First-principles data

## orthorhombic germanium monoxide in P2₁2₁2₁, orthorhombic
ensemble Monte Carlo (on r2SCAN's valleys corrected by HSE06) results
maximum electron drift velocity: 1.71 10⁷ cm/s
E-field to attain 90% of max. electron velocity: 220 kV/cm
electron mobility parallel to the electric field (Monte Carlo): 200 cm2/V·s
average carrier energy for electrons under a 300 kV/cm applied field: 0.159 eV
mean electron velocity over the first 50 nm of travel (E = 300 kV/cm): 1.69 10⁷ cm/s
v_drift (electrons, F = 300 kV/cm): 1.68 10⁷ cm/s